Calculated properties

Crystal, Symmetry, Theory, Zero-point volume expansion [% of volume], Equilibrium volume at 300 K [A^3/atom], Mass density at 300 K [g/cm^3], Static bulk modulus [GPa], B(0 K) [GPa], B(300 K) [GPa]
TiGeSi, C2/c, r2SCAN, 0.60, 15.08, 5.45, 132, 129, 126